Calculated properties

According to HSE06, IrNi2ZnB (space group P4/mmm) has a unit cell volume of 58.27 Å³ and a number of formula units Z of 1.
At the HSE06 level, Ag2CdSnS2Se2 (space group P1) shows a unit cell volume of 211.3 Å³ and a number of formula units Z of 1.
At the HSE06 level, CaSb2 (space group #11) (remark: doubtful: this method may have relaxed the cell to another structure than the given one) shows a unit cell volume of 174.9 Å³, a number of formula units Z of 2 and a volume per atom of 29.16 Å³.
At the r²SCAN+rVV10 level, BaN2H6S2 (space group #2) shows a unit cell volume (11 atoms) of 141.7 Å³.
At the r²SCAN+D3(BJ) level, Kr (space group #194) shows a volume of the conventional unit cell of 92.67 Å³ and a number of atoms in the cell of 2.
According to MACE-MPA-0 (machine-learned potential), Pb2FeI6 (space group Fm-3m) has a unit cell volume of 1290 Å³, a number of formula units Z of 4 and a volume per atom of 35.85 Å³.
At the CHGNet 0.3.0 (machine-learned potential) level, In2Ni3Pd2 (space group #12) shows a unit cell volume (Z = 2) of 208.7 Å³.
At the PET-OMAD-S (machine-learned potential) level, Al4Ga2PN5 (space group C2) shows a volume of the conventional unit cell (Z = 2) of 242.2 Å³.
According to PBEsol, MnP-type PdGe has a cell volume (8 atoms) of 126.6 Å³.
At the r²SCAN+rVV10 level, InCrO3 (space group Pnma) shows a cell volume V (Z = 4) of 207.8 Å³ and a volume per atom of 10.39 Å³.
At the r²SCAN+rVV10+SOC level, Sn3Pt2S8Se2 (space group P3m1) shows a cell volume of 329.1 Å³, a number of formula units Z of 1 and a volume per atom of 21.94 Å³.
At the r²SCAN+SOC level, Sr2Pt3CdSb4 (space group P-4m2) shows a volume of the unit cell (10 atoms) of 242.6 Å³.
At the r²SCAN+U level, PuCe4O10 (space group #139) shows a volume of the unit cell of 401.1 Å³, a number of atoms in the cell of 30 and a volume per atom of 13.37 Å³.
At the LDA level, Y4PSb3 (space group #65) shows a unit cell volume of 417.3 Å³ and a number of formula units Z of 2.
According to r²SCAN, CrCoMgO4 (space group #91) has a conventional cell volume of 282.5 Å³ and a number of formula units Z of 4.
At the vdW-DF2 level, ZnPS3 (space group #148) shows a cell volume V (hexagonal axes, 30 atoms) of 660.0 Å³.